Ac3Bi2As [P-3m1] was studied in DFT-r2SCAN, where its cell volume V equals 230.2 Å³, its number of formula units Z equals 1 and its volume per atom equals 38.37 Å³.

Sn4SiGe3 [P3m1] was studied in DFT-PBE, where its cell volume V equals 236.7 Å³ and its number of atoms in the cell equals 8.

Nb3WO8 [Cmmm] was studied in DFT-PBEsol, where its cell volume V (Z = 2) equals 275.8 Å³.

Within OFR2, Pt [Fm-3m] is found to have a cell volume V of 60.40 Å³, a number of atoms in the cell of 4 and a volume per atom of 15.10 Å³.

Ag2Cu3 [R-3m] was studied in EAM (force field), where its cell volume V (hexagonal axes) equals 229.7 Å³ and its number of formula units Z equals 3.

Zn3SnSe4 [I-42m] was studied in DFT-PBEsol, where its cell volume V (16 atoms) equals 409.4 Å³.

Within DFT-r2SCAN, MnCoGe [P6_3/mmc] (remark: doubtful) is found to have a cell volume V (Z = 2) of 76.49 Å³.

Mn2B [I4/mcm] was studied in DFT-r2SCAN, where its cell volume V (12 atoms) equals 102.6 Å³ and its volume per atom equals 8.552 Å³.

Zr4N [Pm-3m] was studied in DFT-PBEsol, where its cell volume V equals 91.79 Å³ and its number of atoms in the cell equals 5.

In2S2Te [I4_1md] was studied in DFT (LDA), where its cell volume V equals 579.0 Å³ and its number of formula units Z equals 4.

Within rigid-ion Morse (force field), tetragonal BaTiO3 [P4mm] (remark: doubtful) is found to have a cell volume V of 64.12 Å³, a number of formula units Z of 1 and a volume per atom of 12.82 Å³.

K3Li3Bi2 [P-6m2] was studied in DFT-r2SCAN, where its cell volume V equals 274.7 Å³ and its number of atoms in the cell equals 8.

Within DFT-r2SCAN, NpPd3 [Pm-3m] is found to have a cell volume V (4 atoms) of 70.68 Å³.

SrPb4Se2S3 [Immm] was studied in DFT-r2SCAN, where its cell volume V equals 561.7 Å³, its number of atoms in the cell equals 20 and its volume per atom equals 28.08 Å³.

AcPdGe3 [I4mm] was studied in DFT-r2SCAN, where its cell volume V equals 211.6 Å³ and its number of formula units Z equals 2.

Within DFT-HSE06, PdSiS [Pca2_1] is found to have a cell volume V (12 atoms) of 193.5 Å³.

Within SevenNet-l3i5 (machine-learned potential), SrPbZrSnO6 [Pm] is found to have a cell volume V of 146.0 Å³ and a number of formula units Z of 1.

RuPSe [P2_1/c] was studied in PET-MAD-S 1.6 (machine-learned potential), where its cell volume V equals 197.6 Å³, its number of formula units Z equals 4 and its volume per atom equals 16.47 Å³.

Within DFT-PBE, MoTaC2 [P-3m1] is found to have a cell volume V (4 atoms) of 44.60 Å³ and a volume per atom of 11.15 Å³.

Within PBE+D3(BJ), MoReSe4 [C2/m] is found to have a cell volume V of 467.3 Å³ and a number of formula units Z of 4.

Within DFT-r2SCAN, VRhGa2 [P4/mmm] is found to have a cell volume V (4 atoms) of 56.48 Å³.

In4N3As [Pmm2] was studied in optB88-vdW, where its cell volume V equals 152.4 Å³ and its number of formula units Z equals 1.

TaSnSe4 [P2/m] was studied in HSE06+D3(BJ), where its cell volume V (Z = 1) equals 139.7 Å³.

AlFe3Co2Ni2 [I4mm] was studied in DFT-PBEsol, where its cell volume V (16 atoms) equals 177.8 Å³.

Within DFT-r2SCAN, Na2ZnTiO4 [P2_1] is found to have a cell volume V (Z = 6) of 661.9 Å³.

c-indium(III) oxide was studied in vdW-DF-cx, where its cell volume V (80 atoms) equals 1054 Å³.

Pd5Zn4Al [P4/mmm] was studied in r2SCAN+SOC, where its cell volume V equals 139.7 Å³ and its number of atoms in the cell equals 10.

Within AM05, rhombohedral trinickel disulfide is found to have a cell volume V (hexagonal axes) of 192.2 Å³ and a number of atoms in the cell of 15.

SnGeSe2 [Cm] was studied in DFT-PBEsol, where its cell volume V equals 197.8 Å³ and its number of formula units Z equals 2.

Ca2AgAu [Amm2] was studied in rev-vdW-DF2, where its cell volume V equals 206.3 Å³ and its number of atoms in the cell equals 8.

Within DFT-r2SCAN, Zr12Sn2WTcO32 [Fmm2] is found to have a cell volume V (192 atoms) of 2154 Å³.

HfCuSiAs [P4/nmm] was studied in r2SCAN+rVV10, where its cell volume V (Z = 2) equals 125.7 Å³ and its volume per atom equals 15.71 Å³.